Calculated properties

We ran r²SCAN+rVV10 on AuBaAs (space group P63/mmc) and found that its absolute value of eQV_zz/h at the arsenic nucleus is 140 MHz and its highest As NQR frequency is 69.8 MHz.
When SnHf2Er (space group Cmcm) is calculated with a learned potential, harmonic, on a structure that the potential relaxed and DFT didn't, the frequency of the softest zone-centre optic mode with a machine-learning interatomic potential (negative when imaginary) is 58 cm-1, the highest Γ-point phonon frequency without LO-TO splitting (machine-learning potential) is 165 cm-1, the lowest vibrational wavenumber among modes that double the unit cell (machine-learned force field, negative when imaginary) is 25 cm-1, the most negative phonon frequency (MLIP, 0 if no imaginary modes) is 0 cm-1, the MLIP maximum phonon frequency is 166 cm-1 and the ⟨ωph⟩ (ML potential) is 112 cm-1.
We ran r²SCAN+rVV10 on Ag3SbTe4 (space group Pmn21) and found that its bulk modulus B is 42 GPa.
When CdEuGeS4 (space group Ama2) is calculated with optB86b-vdW, the length of lattice vector a is 10.108 Å, the unit-cell parameter b is 10.006 Å and the cell parameter along the c axis is 6.462 Å.
We ran DFT-r2SCAN on CoMgY (space group Cmcm) and found that its Y 4d projected DOS at the Fermi level (states/eV per Y atom) is 0.52 and its Co 3d projected DOS at the Fermi level (states/eV per Co atom) is 0.26.
We ran HISS on Ru2Al3 (space group I4/mmm) and found that its electronic DOS in a window of about ±0.2 eV centered on the Fermi energy is 0.181 states/eV per atom.
We ran MACE-MPA-0 (machine-learned potential) on Hg3MgS4 (space group I-42m) and found that its G_Hill is 16.40 GPa, its isotropic Young's modulus in the Voigt–Reuss–Hill (VRH) scheme is 44.31 GPa, its C11 is 60.27 GPa, its C12 is 43.90 GPa, its C13 is 44.07 GPa and its C33 is 62.25 GPa.
When AlIn3N4 (space group Amm2) is calculated with mTASK, the theoretical lowest direct bandgap is 0.998 eV.
When PtNi3Ca8 (space group Pm) (-0.8% uniaxial deformation along [001]) is calculated with DFT-HSE06, the electronic DOS in a window of about ±0.4 eV centered on the Fermi energy is 0.474 states/eV per atom.
We ran DFT-HSE06 on MgTe (space group R3m) (+0.5% biaxial strain in the (0001) plane) and found that its theoretical band gap is 3.21 eV. Experiment gives unstrained MgTe (phase not stated) a band gap of 3.49 eV.
We ran DFT-HSE06 on InTi4N2S (space group P-6m2) ((11-20) in-plane biaxial strain of +2.4%, no out-of-plane cell relaxation) (remark: doubtful: the k-mesh, or the interpolation on it, may be too coarse) and found that its electronic DOS in a window of about ±0.2 eV centered on the Fermi energy is 0.382 states/eV per atom.
We ran DFT-r2SCAN on Pt4Pd7Ni (space group P-3m1) and found that its ρλ product along the least favorable axis is 16.8 ×10⁻¹⁶ Ω m² and its transport spin polarization Pt is -4 %.